{"compound": "TiMn3C (titanium manganese carbide)", "space_group": "No. 129", "method": "r²SCAN", "volume of the conventional unit cell (10 atoms) [Å³]": 124.9}
{"compound": "Zn3S2Te", "space_group": "Imm2", "method": "MS1", "volume of the conventional unit cell [Å³]": 270.1, "number of formula units Z": 2}
{"compound": "YCCl", "space_group": "C2/m", "method": "rev-vdW-DF2", "volume of the conventional unit cell [Å³]": 236.4, "number of formula units Z": 4}
{"compound": "In2AsP", "space_group": "No. 115", "method": "r2SCANh", "volume of the conventional unit cell [Å³]": 107.4, "number of atoms in the cell": 4}